HoTaO4 (C2/c), F on O's site, site 8f at 0.16 0.29 0.66
functional: r²SCAN with HSE06 band edges
no. of unpaired e⁻ (charge +1): 0.00
no. of unpaired e⁻ (charge 0): 1
no. of unpaired e⁻ (charge -1): 0.00

DyOF (R-3m), O vacancy
functional: r²SCAN with HSE06 band edges
remark: further charges may be stable
no. of unpaired e⁻ (charge +2): 0.00
no. of unpaired e⁻ (charge +1): 1
no. of unpaired e⁻ (charge 0): 0.00
no. of unpaired e⁻ (charge -1): 1
no. of unpaired e⁻ (charge -2): 0.00

BaCO3 (Pmmn, #59), K_Ba
functional: r²SCAN with HSE06 band edges
remark: further charges may be stable
no. of unpaired e⁻ (charge 0): 1
no. of unpaired e⁻ (charge -1): 0.00

Au2(Se2O5)(SeO3)2 (C2/c), interstitial Li
functional: r²SCAN with HSE06 band edges
remark: further charges may be stable
no. of unpaired e⁻ (charge +1): 0.00
no. of unpaired e⁻ (charge 0): 1

β-MgMoO4 (C2/m), F on O's site, site 8j at 0.14 0.36 0.61
functional: r²SCAN with HSE06 band edges
remark: further charges may be stable
no. of unpaired e⁻ (charge +1): 0.00
no. of unpaired e⁻ (charge 0): 1

ordered Hf0.75Zr0.25O2 (P1, #1), V_O, Wyckoff position 1a (0.34, 0.64, 0.6)
functional: r²SCAN with HSE06 band edges
remark: further charges may be stable
no. of unpaired e⁻ (charge +2): 0.00
no. of unpaired e⁻ (charge +1): 1
no. of unpaired e⁻ (charge 0): 0.00

cotunnite-type CaH2 (Pnma), La on Ca's site
functional: r²SCAN with HSE06 band edges
remark: further charges may be stable
no. of unpaired e⁻ (charge +1): 0.00
no. of unpaired e⁻ (charge 0): 1

moganite (SiO2), As_Si, on the 8f position with (x, y, z) = (0.17, 0.25, 0.15)
functional: r²SCAN with HSE06 band edges
no. of unpaired e⁻ (charge +1): 0.00
no. of unpaired e⁻ (charge 0): 1
no. of unpaired e⁻ (charge -1): 0.00

scheelite-type LuVO4, Si_V
functional: r²SCAN with HSE06 band edges
remark: further charges may be stable
no. of unpaired e⁻ (charge +1): 0.00
no. of unpaired e⁻ (charge 0): 1
no. of unpaired e⁻ (charge -1): 0.00

SiSeS (Cmmm, #65), Fe_Si
functional: r²SCAN+rVV10 with HSE06 band edges
remark: further charges may be stable
no. of unpaired e⁻ (charge +1): 1
no. of unpaired e⁻ (charge 0): 4
no. of unpaired e⁻ (charge -1): 5
no. of unpaired e⁻ (charge -2): 4

Sr2ScGaO5 (Ima2), F on O's site, site 8c at 0.01 0.75 0.25
functional: r²SCAN with HSE06 band edges
no. of unpaired e⁻ (charge +1): 0.00
no. of unpaired e⁻ (charge 0): 1
no. of unpaired e⁻ (charge -1): 0.00

beta-Mg2SiO4, N_O, Wyckoff position 8h (0, 0.01, 0.26)
functional: r²SCAN with HSE06 band edges
no. of unpaired e⁻ (charge +1): 2
no. of unpaired e⁻ (charge 0): 1
no. of unpaired e⁻ (charge -1): 0.00